- α-pentalithium aluminate: DFT (r2SCAN) effective hole mass parallel to b 9.1 m0, a-axis hole mass m_h,a 19 m0, hole effective mass along c 21 m0
- Fr2BeH4 (Pnma): DFT (r2SCAN) effective hole mass parallel to b 2.2 m0, hole effective mass along c 4.4 m0, a-axis hole mass m_h,a 4.5 m0